Simulation summary

| crystal | space group | method | result |
|---|---|---|---|
| BaCaBiAsO6 | R3 | PBEsol | cell volume V (hexagonal axes) 411.7 Å³; number of atoms in the cell 30; volume per atom 13.72 Å³ |
| BaSr6 | P-1 | r²SCAN | cell volume V (Z = 1) 406.1 Å³ |
| IrRh2 | I4/mmm | LDA | cell volume V (6 atoms) 80.94 Å³ |
| K2FeN2 | I4/mmm | r²SCAN | cell volume 215.8 Å³; number of atoms in the cell 10 |